DFT results

We ran r2SCAN with HSE06 band edges on Ga6Sr5O14 (P2_1/c, #14) and found that its n-type pinning energy below the conduction band minimum is 0.53 eV.
We ran r2SCAN+rVV10 with HSE06 band edges on Ge2S3 (Pnma, #62) and found that its n-type pinning energy below the conduction band minimum is -0.44 eV.
We ran r2SCAN with HSE06 band edges on walstromite (Ca2BaSi3O9) (remark: only lower bounds) and found that its n-type pinning energy below the conduction band minimum is 1.02 eV.